ZrNi3Zn2 (P-3m1); r2SCAN; average Bader volume per Zr atom 12.7 Å3; average Bader volume per Ni atom 13.8 Å3; average Bader volume per Zn atom 12.4 Å3
uranium oxyselenide (No. 129); r2SCAN; average Bader volume per U atom 17.6 Å3; average Bader volume per O atom 10.9 Å3; average Bader volume per Se atom 25.6 Å3
O3-potassium chromium disulfide; r2SCAN; average Bader volume per K atom 19.6 Å3; average Bader volume per Cr atom 10.1 Å3; average Bader volume per S atom 26.0 Å3
Co₃ZnIn₂ intermetallic (No. 123); r2SCAN; average Bader volume per Co atom 13.5 Å3; average Bader volume per Zn atom 12.5 Å3; average Bader volume per In atom 16.3 Å3
Mg₅Ni₄Cu intermetallic (No. 123); r2SCAN; average Bader volume per Mg atom 5.4 Å3; average Bader volume per Ni atom 22.4 Å3; average Bader volume per Cu atom 23.1 Å3
barium lanthanum scandium oxide BaLa₂Sc₂O₇ (No. 136); r2SCAN; average Bader volume per Ba atom 22.7 Å3; average Bader volume per La atom 18.7 Å3; average Bader volume per Sc atom 8.2 Å3; average Bader volume per O atom 14.1 Å3
Ca3Rh2Pt2Ge4 (Immm); r2SCAN; average Bader volume per Ca atom 13.5 Å3; average Bader volume per Rh atom 19.9 Å3; average Bader volume per Pt atom 29.0 Å3; average Bader volume per Ge atom 19.6 Å3
Ba₂Ag₂CoO₂Se₂ (No. 139); r2SCAN; average Bader volume per Ag atom 19.3 Å3; average Bader volume per Ba atom 23.4 Å3; average Bader volume per Co atom 11.8 Å3; average Bader volume per O atom 13.5 Å3; average Bader volume per Se atom 27.5 Å3
barium silver bismuth oxide Ba₂AgBiO₆ (No. 12); r2SCAN; average Bader volume per Ag atom 14.1 Å3; average Bader volume per Ba atom 23.2 Å3; average Bader volume per Bi atom 12.7 Å3; average Bader volume per O atom 13.9 Å3
Ge3SbTe6 (P21/m); r2SCAN+rVV10; average Bader volume per Ge atom 20.2 Å3; average Bader volume per Sb atom 28.2 Å3; average Bader volume per Te atom 34.8 Å3
palladium silver silicide Pd₂AgSi₄ (No. 166); r2SCAN; average Bader volume per Pd atom 18.5 Å3; average Bader volume per Ag atom 19.6 Å3; average Bader volume per Si atom 15.0 Å3
VPdCu intermetallic (No. 129); r2SCAN; average Bader volume per V atom 11.3 Å3; average Bader volume per Pd atom 17.0 Å3; average Bader volume per Cu atom 11.6 Å3
beta-titanium tribromide (No. 193); r2SCAN+U+rVV10; average Bader volume per Ti atom 9.9 Å3; average Bader volume per Br atom 35.2 Å3
Pd5As (C2/m); r2SCAN; average Bader volume per Pd atom 15.4 Å3; average Bader volume per As atom 13.7 Å3
SnGe₂TeSe₂ (No. 36); r2SCAN+rVV10; average Bader volume per Sn atom 23.8 Å3; average Bader volume per Ge atom 22.2 Å3; average Bader volume per Te atom 34.7 Å3; average Bader volume per Se atom 31.1 Å3
Mg₂Au₆Ga intermetallic (No. 136); r2SCAN; average Bader volume per Mg atom 5.5 Å3; average Bader volume per Au atom 21.7 Å3; average Bader volume per Ga atom 12.5 Å3